DFT results

Sn2Si3C3 in #6 | DFT-r2SCAN | lowest Γ-point phonon frequency excluding acoustic modes (imaginary reported as negative) 81.64 cm-1
Ga2Al2B3Sb7 in #119 | PET-OMAD-S (machine-learned potential) | lowest Γ-point phonon frequency excluding acoustic modes (imaginary reported as negative) 37.73 cm-1 | average lattice thermal conductivity at 300 K 22.71 W m⁻¹ K⁻¹ | lattice contribution to the thermal conductivity normal to the c axis at 300 K 28.13 W m⁻¹ K⁻¹ | mean κ_lat of the monoisotopic crystal at T = 300 K 23.59 W m⁻¹ K⁻¹
BaSb2O6 in #123, ε_biax = -2% in the (001) plane | DFT-r2SCAN | lowest Γ-point phonon frequency excluding acoustic modes (imaginary reported as negative) 124.2 cm-1
CsBrF6 in #166, ε_biax = +2.25% in the (11-20) plane | DFT-PBEsol (remark: doubtful: the result may owe much to the strain of another method's geometry) | lowest Γ-point phonon frequency excluding acoustic modes (imaginary reported as negative) -39.88 cm-1
CaMn2O8 in #164 | vdW-DF2 | lowest Γ-point phonon frequency excluding acoustic modes (imaginary reported as negative) 22.15 cm-1
La3Ga2 in #139, in the La3Cd2 lattice | DFT-r2SCAN | lowest Γ-point phonon frequency excluding acoustic modes (imaginary reported as negative) 45.25 cm-1
SnS2 in I4/mmm | r2SCAN+rVV10 | lowest Γ-point phonon frequency excluding acoustic modes (imaginary reported as negative) -30.06 cm-1
ZrTi3S8 in #166 | HSE06+D3(BJ) | lowest Γ-point phonon frequency excluding acoustic modes (imaginary reported as negative) 52.51 cm-1
Si2S3O in #5, ε_biax = +2% in the (010) plane | DFT-r2SCAN | lowest Γ-point phonon frequency excluding acoustic modes (imaginary reported as negative) 103.3 cm-1
Pb4CdSTe4 in #160, shear strain of +2.4% between the [11-20] and [1-100] directions | DFT-HSE06 | lowest Γ-point phonon frequency excluding acoustic modes (imaginary reported as negative) 23.09 cm-1
Ga2GeTe in #122, external pressure of 4 GPa | DFT-HSE06 | lowest Γ-point phonon frequency excluding acoustic modes (imaginary reported as negative) 53.95 cm-1
TiW3 in #123 | HISS | lowest Γ-point phonon frequency excluding acoustic modes (imaginary reported as negative) 151.7 cm-1
Ba3GeSn2O9 in #164 | DFT-PBEsol | lowest Γ-point phonon frequency excluding acoustic modes (imaginary reported as negative) 105.0 cm-1
LaCuSi in P63/mmc, -3% uniaxial strain along [11-20] | PET-OMat-S (machine-learned potential) | lowest Γ-point phonon frequency excluding acoustic modes (imaginary reported as negative) 75.77 cm-1
Au3AgCu2 in P4/mmm | DFT-PBEsol | lowest Γ-point phonon frequency excluding acoustic modes (imaginary reported as negative) 49.74 cm-1
Na2AlGaS4 in #121 | DFT-r2SCAN | lowest Γ-point phonon frequency excluding acoustic modes (imaginary reported as negative) 73.84 cm-1 | one-third of the trace of the high-frequency dielectric tensor 4.534 | long-wavelength refractive index n∞ averaged over polarisation directions 2.129 | ne − no 0.207
A15 Fe, ε_biax = -1.2% in the (001) plane | MACE-MPA-0 (machine-learned potential) | lowest Γ-point phonon frequency excluding acoustic modes (imaginary reported as negative) 127.8 cm-1
GaAl2BN4 in #160 | DFT-PBEsol | lowest Γ-point phonon frequency excluding acoustic modes (imaginary reported as negative) 121.3 cm-1
Mg2SnSiN4 in #121 | DFT-r2SCAN | lowest Γ-point phonon frequency excluding acoustic modes (imaginary reported as negative) 212.1 cm-1 | average lattice thermal conductivity at 300 K 50.56 W m⁻¹ K⁻¹ | lattice contribution to the thermal conductivity normal to the c axis at 300 K 54.23 W m⁻¹ K⁻¹ | phonon thermal conductivity along the c-axis at 300 K 43.24 W m⁻¹ K⁻¹ | mean κ_lat of the monoisotopic crystal at T = 300 K 56.77 W m⁻¹ K⁻¹
CaPd2Ag4 in #139 | DFT-r2SCAN | lowest Γ-point phonon frequency excluding acoustic modes (imaginary reported as negative) 61.86 cm-1 | basal-plane ρe-ph at 300 K 6.384 μΩ-cm | 300 K lattice-scattering resistivity along c 9.764 μΩ-cm | e-ph coupling constant 0.154 | electronic mean free path ℓ at 300 K 23.16 nm
Ac4N2O3 in #12 | DFT-PBEsol | lowest Γ-point phonon frequency excluding acoustic modes (imaginary reported as negative) 50.35 cm-1
2H-Ag, shear strain of +4.5% between the [0001] and [11-20] directions | DFT-r2SCAN | lowest Γ-point phonon frequency excluding acoustic modes (imaginary reported as negative) 61.01 cm-1
LaRu2Si2N in #139, uniaxial [110] strain of +3%, laterally clamped | PET-OMat-S (machine-learned potential) | lowest Γ-point phonon frequency excluding acoustic modes (imaginary reported as negative) 25.62 cm-1
η-AuSn4 in #68, ε_[100] = +1.6%, uniaxial | DFT-PBEsol | lowest Γ-point phonon frequency excluding acoustic modes (imaginary reported as negative) 29.61 cm-1